r²SCAN gives PbSnSe2 [P4/mmm] a volume per atom of 28.4 Å³ per atom.
r²SCAN gives TaNb12Sn3 [Pmmm] a CIE 1976 lightness of 81, an a* (CIELAB colour) of 1, a colour coordinate b* of 3 and a C* value in CIELAB color space of 3.
r²SCAN predicts that Ni2Cu3In [P6/mmm] has a small-sphere absorption in water over the 400–700 nm range of 19 μm²/μm³ and a small-sphere absorption in water over the 700–1350 nm range of 5.8 μm²/μm³.
r²SCAN gives delafossite LaCuO2 a density ρ of 5.38 g/cm³, an energy above the convex hull of competing phases of 19 meV atom⁻¹ and a cohesive energy of the solid of 5.87 eV atom⁻¹.